DFT results

[PBEsol+SOC] AgCo4Pd (space group #216): net magnetization = 1.22 Bohr magnetons per atom
[r2SCAN+U] Cr2CaBa2O6 (space group #139): net magnetization = 0.00 Bohr magnetons per atom